First-principles data

With r²SCAN, we obtain for NbCrMnTe4 (Cm) a magnitude of C_Q(Cr) of 3.57 MHz, a max. NQR freq. (Cr) of 1.79 MHz, a V_zz at the Nb nucleus of -4.35 ×10²¹ V/m², an EFG asymmetry parameter η at the Nb site of 0.80, a magnitude of C_Q(Nb) of 33.6 MHz and a max. NQR freq. (Nb) of 5.30 MHz.